r2SCAN run on orthorhombic BeSe2Zn (space group No. 29) finished: cell volume V (16 atoms) = 316.8 Å³